Crystal & Symmetry & Method & Result \\
\hline
tetragonal CuIn & #123 & DFT (PBE) & unit-cell volume (Z = 1) 35.69 Å³ \\
cubic TiCu$_{2}$Al & #225 & vdW-DF3-opt2 & unit cell volume 213.4 Å³; number of atoms in the cell 16 \\
orthorhombic TlTaS$_{3}$ & #62 & r2SCAN+D3 & unit cell volume (Z = 4) 460.2 Å³; volume per atom 23.01 Å³ \\
tetragonal ScTiGe & #129 & r2SCAN+SOC & volume of the unit cell 111.0 Å³; number of atoms in the cell 6 \\
hexagonal TiTaAlC & #186 & r2SCAN+SOC & cell volume V (8 atoms) 112.0 Å³ \\
monoclinic Hg$_{3}$Zn$_{2}$SeTe$_{4}$ & #8 & PET-OMat-S+D3(BJ) (machine-learned potential) & cell volume V 619.5 Å³; number of atoms in the cell 20; volume per atom 30.98 Å³ \\
tetragonal RaScPb & #139 & r2SCAN+rVV10 & conventional cell volume (12 atoms) 437.8 Å³ \\
La2InO2 & I4/mmm & r2SCAN+rVV10 & cell volume V 233.9 Å³; number of formula units Z 2 \\
rhombohedral Sc$_{2}$Zr$_{2}$Tl$_{4}$C$_{3}$ & #166 & r2SCAN meta-GGA & cell volume V (hexagonal axes) 1263 Å³; number of formula units Z 6 \\
Fe2Al3 & I4/mmm & DFT (PBEsol) & unit cell volume 120.9 Å³; number of formula units Z 2 \\
trigonal Sc$_{2}$Ti$_{3}$IrO$_{12}$ & #150 & r2SCAN+U & conventional cell volume 595.6 Å³; number of atoms in the cell 54; volume per atom 11.03 Å³ \\
monoclinic NaAuSnSe$_{2}$ & #13 & OFR2 & unit cell volume 261.4 Å³; number of atoms in the cell 10 \\
trigonal Sn$_{2}$Ge$_{5}$Si$_{5}$ & #156 & r2SCAN meta-GGA & conventional cell volume 282.1 Å³; number of atoms in the cell 12 \\
rhombohedral SrMgO$_{2}$ & #166 & rigid-ion Morse (force field) & cell volume V (hexagonal axes, 12 atoms) 155.4 Å³ \\
MgCd3SSe3 & P3m1 & r2SCAN meta-GGA & conventional cell volume 218.8 Å³; number of atoms in the cell 8; volume per atom 27.35 Å³ \\
trigonal SrTa$_{26}$C$_{27}$ & #164 & r2SCAN meta-GGA & unit cell volume 609.7 Å³; number of atoms in the cell 54 \\